According to BEEF-vdW, Ba$_2$Ag$_5$BiSe$_5$S in Cm has a volume of the unit cell (Z = 2) of 761.4 Å³ and a volume per atom of 27.19 Å³.
According to r²SCAN, NiPt$_3$Si$_4$ in P2$_1$/m has a volume of the unit cell (Z = 2) of 229.1 Å³.
At the GGA-PBEsol level, RhSi (rhodium silicide) in P2$_1$/c shows a volume of the unit cell (8 atoms) of 103.8 Å³.
According to r²SCAN, CaVO$_2$(PO$_4$) in P2$_1$/c has a volume of the unit cell of 424.8 Å³ and a number of atoms in the cell of 36.
At the r²SCAN level, SrAuP in P$\bar{6}$m2 shows a volume of the unit cell (9 atoms) of 208.3 Å³.
At the PET-OMat-S (machine-learned potential) level, TiMo$_2$ in Fmmm shows a volume of the unit cell of 191.0 Å³ and a number of formula units Z of 4.
At the r²SCAN level, Cs3RbI4 in Im-3m shows a volume of the unit cell of 765.0 Å³ and a number of atoms in the cell of 16.
According to HSE, ordered TiFeRhIn$_{0.5}$Al$_{0.5}$ in P$\bar{4}$m2 has a volume of the unit cell of 109.6 Å³, a number of atoms in the cell of 8 and a volume per atom of 13.70 Å³.
According to r²SCAN, trigonal LuRb$_3$Sb$_2$O$_6$ in No. 164 has a volume of the unit cell of 237.4 Å³ and a number of formula units Z of 1.
According to r²SCAN, TaMo$_3$ in P4/mmm has a volume of the unit cell of 64.52 Å³ and a number of formula units Z of 1.
According to DFT-LDA, FeCu$_2$Au in R$\bar{3}$m has a volume of the unit cell (hexagonal axes) of 151.9 Å³, a number of atoms in the cell of 12 and a volume per atom of 12.66 Å³.
At the HSE level, ReAg$_8$ in I4/mmm shows a volume of the unit cell of 317.9 Å³ and a number of atoms in the cell of 18.
According to MACE-MPA-0 (machine-learned potential), Cd2SeTe in R-3m has a volume of the unit cell (hexagonal axes) of 315.4 Å³, a number of formula units Z of 3 and a volume per atom of 26.28 Å³.
According to GGA-PBEsol, RhNi$_2$Ag$_3$ in P4/mmm has a volume of the unit cell (6 atoms) of 83.99 Å³.
According to r²SCAN, Li3PS4 in Pnma has a volume of the unit cell of 651.5 Å³, a number of formula units Z of 4 and a volume per atom of 20.36 Å³.
According to r2SCAN+U+rVV10, Rb$_3$PbCr$_2$Br$_9$ in Cm has a volume of the unit cell of 974.1 Å³, a number of atoms in the cell of 30 and a volume per atom of 32.47 Å³.
According to r²SCAN, TaTeO$_5$ in P1 has a volume of the unit cell (14 atoms) of 173.7 Å³ and a volume per atom of 12.41 Å³.
According to r2SCAN+SOC, ordered Hg$_{0.5}$Zn$_{0.5}$Se in I$\bar{4}$2d has a volume of the unit cell of 411.3 Å³ and a number of atoms in the cell of 16.
According to r2SCAN+U, Ag$_3$CrF$_8$ in C222 has a volume of the unit cell of 390.2 Å³ and a number of formula units Z of 2.
According to GGA-PBEsol, ordered AlP$_{0.8}$As$_{0.2}$ in Imm2 has a volume of the unit cell of 419.7 Å³ and a number of atoms in the cell of 20.
According to r2SCAN+U, CaMg14CrO16 in Pmmm has a volume of the unit cell of 311.0 Å³ and a number of formula units Z of 1.
According to r²SCAN, Tl$_2$SrO$_2$ in P$\bar{3}$m1 has a volume of the unit cell of 106.6 Å³ and a number of formula units Z of 1.
At the r2SCAN+D4 level, C$_5$H$_5$ClIN in P2$_1$/m shows a volume of the unit cell (26 atoms) of 367.2 Å³.
At the GGA-PBEsol level, Ti$_2$HgI$_2$Br$_2$ in C2/m shows a volume of the unit cell of 404.4 Å³ and a number of formula units Z of 2.